First-principles data

compound & symmetry & method & remark & E_f [eV per atom] \\
\hline
SrMgInZn & R3m & WC & - & -0.21 \\
Cd3Lu4Ga & P4/mmm & PET-OMAD-S (machine-learned potential) & - & -0.41 \\
SrMg2PtSi & I4mm & r²SCAN & - & -0.65 \\
VW3CN3 & P3m1 & r²SCAN & - & -0.44 \\
BaMg2InGa & I4mm & r²SCAN & - & -0.40 \\
K2Ca2Ge2O7 & P-31m & r²SCAN & - & -2.40 \\
Y2CuZnBi2O2 & P-4m2 & BEEF-vdW & - & -1.60 \\
CsTlMo2O8 & P-3m1 & r²SCAN & - & -1.89 \\
Co3Al2 & P4/mmm & PBEsol & - & -0.46 \\
HfPd4Zn & F-43m & HSE06 & doubtful: it includes the strain energy of another functional's geometry & -0.49 \\
Ca7PtGe16O40 & Pm & r2SCANh & - & -2.15 \\
ScRhAu2 & P4/mmm & PET-MAD-S 1.6 (machine-learned potential) & - & -0.68 \\